Task: estimate the GGA-PBEsol result for V3Ru2Fe2 in R-3m.
Answer: unit cell volume (hexagonal axes) 259.0 Å³ and number of atoms in the cell 21

Task: estimate the PET-OMat-S (machine-learned potential) result for MgBi2O6 in P42/mnm.
Answer: unit cell volume 241.7 Å³ and number of atoms in the cell 18